DFT results

At the PBEsol level, In$_{3}$AlP$_{4}$ (R$\bar{3}$m) shows a heat of formation of -0.1 eV atom⁻¹. According to r2SCAN, Sr$_{2}$Ag$_{3}$In$_{4}$Al (P$\bar{4}$m2) has a hyperbolic window width of 0.00 eV and an interband ε$_{2}$ averaged over 800–2500 nm of 32. According to r2SCAN, ZrTi$_{2}$Zn (P4/mmm) has an interband ε$_{2}$ averaged over 800–2500 nm of 50. According to r2SCAN+rVV10, C$_{16}$H$_{18}$N$_{2}$O$_{9}$ (P1) has an E_above_hull of 142 meV/atom, a crystal binding energy relative to isolated atoms of 4.98 eV atom⁻¹ and a crystal density of 1.60 g/cm³. According to PET-OMat-S (machine-learned potential), Co$_{3}$Ni$_{2}$Si$_{5}$ (1 1 0) (P4/mmm) (5.9 Å film) has a γ$_{surf}$ of 0.8 J m⁻². According to r2SCAN+U, Li$_{4}$Mn$_{3}$V(PO$_{4}$)$_{4}$ (Pm) has a N$_{v}$ at room temperature of 5.8e+20 cm^-3, an energy separation to the next valence band of the same spin of 0.03 eV and an energy distance to the opposite-spin VBM of 1.65 eV. At the r2SCAN+rVV10 level, C$_{32}$H$_{28}$CaO$_{14}$PbS$_{4}$ (0 1 0) (C2/m) (terminated by 2 H, with C$_{2}$S beneath) shows a calculated forbidden gap width at the crystal surface of 1.11 eV. According to r2SCAN+rVV10, Sc$_{5}$AsTe$_{5}$ (C2/m) has a heat of formation of -1.5 eV atom⁻¹.